Calculations on a Te substitutional on As adjacent to a Se substitutional on As in cubic gallium arsenide with DFT-HSE06 yield an association energy for Se_As^• + Te_As^• ⇌ (Se_As–Te_As)^•• (isolated defects minus complex) of -0.28 eV.
Calculations on C on Si's site next to N on O's site in α-quartz SiO2 in P3221 with DFT-r2SCAN (remark: the host may rearrange around C_Si–N_O(+1)) yield an association energy for C_Si^× + N_O^• ⇌ (C_Si–N_O)^• (isolated defects minus complex) of 1.49 eV.
With DFT-HSE06, we obtain for an Al substitutional on Zr adjacent to an Al substitutional on Hf in HZO (HfZrO4) in No. 7 (alloy in an ordered configuration) (remark: the host may rearrange around Al_Hf–Al_Zr(0); the host may rearrange around Al_Hf(+1); the host may rearrange around Al_Zr(+1)) an association energy for Fermi level at the host's own trapped hole's level (isolated defects minus complex) of 0.79 eV.
Calculations on the H interstitial adjacent to a C substitutional on P in zinc blende indium phosphide with DFT-HSE06 yield an association energy for C_P′ + H_i^• ⇌ (C_P–H_i)^× (isolated defects minus complex) of 1.37 eV.
With DFT-HSE06, we obtain for a missing Zr atom adjacent to a missing O atom in monoclinic zirconia (remark: the host may rearrange around v_O–v_Zr(0); the host may rearrange around v_Zr(0); v_Zr can rearrange into a lower defect) an association energy for neutral defects (isolated defects minus complex) of 6.02 eV.
With DFT-HSE06, we obtain for a missing O atom adjacent to a F substitutional on O in rock salt magnesium oxide an association energy for EF at the VBM (isolated defects minus complex) of -0.84 eV, an association energy for EF at midgap (isolated defects minus complex) of -0.44 eV, an association energy for EF at the CBM (isolated defects minus complex) of 0.04 eV and an association energy for neutral defects (isolated defects minus complex) of 0.04 eV.
Calculations on Fe on Ga's site next to a vacancy of Ga in wurtzite GaN in P63mc with DFT-HSE06 yield an association energy for Fe_Ga^× + V_Ga^• ⇌ (Fe_Ga–V_Ga)^• (isolated defects minus complex) of 0.22 eV, an association energy for Fe_Ga^× + V_Ga^× ⇌ (Fe_Ga–V_Ga)^× (isolated defects minus complex) of 0.22 eV, an association energy for Fe_Ga^× + V_Ga′ ⇌ (Fe_Ga–V_Ga)′ (isolated defects minus complex) of 0.21 eV, an association energy for Fe_Ga^× + V_Ga′′ ⇌ (Fe_Ga–V_Ga)′′ (isolated defects minus complex) of 0.21 eV and an association energy for Fe_Ga^× + V_Ga′′′ ⇌ (Fe_Ga–V_Ga)′′′ (isolated defects minus complex) of 0.24 eV.
With DFT-HSE06, we obtain for a P substitutional on Si adjacent to a Ga substitutional on Si in 4H-silicon carbide in No. 186 an association energy for Ga_Si′ + P_Si^• ⇌ (Ga_Si–P_Si)^× (isolated defects minus complex) of 0.51 eV.